Simulation summary

r²SCAN+rVV10 run on HfSc5N4 (C2/m, no. 12) finished: unit cell volume = 277.6 Å³, number of formula units Z = 2, volume per atom = 13.88 Å³
PET-OMat-S (machine-learned potential) run on Zr4Ge2CN (P-3m1, no. 164) finished: cell volume V (8 atoms) = 130.5 Å³, volume per atom = 16.31 Å³
Stillinger-Weber (force field) run on Hg2Cd3Se5 (R3m) finished: unit cell volume (hexagonal axes, 30 atoms) = 836.0 Å³
r2SCAN run on Ta3WSi2 (Fmm2) finished: unit cell volume (24 atoms) = 374.4 Å³, volume per atom = 15.60 Å³
r2SCAN run on rock-salt barium sulphide finished: unit cell volume (Z = 4) = 265.1 Å³
PET-MAD-S 1.6 (machine-learned potential) run on orthorhombic zinc silicon nitride (Pna21, no. 33) finished: unit-cell volume (16 atoms) = 164.5 Å³
r²SCAN+rVV10 run on Ti5K2O8N2 (Cm, no. 8) finished: unit cell volume (Z = 2) = 412.8 Å³
HSE06 run on Nb2TaC (P63/mmc, no. 194) finished: conventional cell volume (8 atoms) = 121.2 Å³